Ba2YCu3O6F (Pmmm) by DFT-r2SCAN → conduction-band effective mass 0.96 m_e
ZrTi2Nb6 (Fmmm) by DFT-HSE06 → heat of formation 0.09 eV per atom
Na4PtIn3O8 (C2/m) by r2SCAN shifted to the HSE06 gap → computed absorption onset energy minus bandgap 0.13 eV, direct absorption onset at α = 10 μm⁻¹ 2.42 eV, absorption coefficient at 589 nm from direct transitions 0.00 per μm, theoretical maximum power conversion efficiency of a 0.5 μm thick solar cell from direct absorption 9.2 %
Ba2PdSb2 (C2/m) by r2SCAN+rVV10 → real part of the relative permittivity at 633 nm 5.5, optical dielectric constant (imaginary part, 633 nm) 11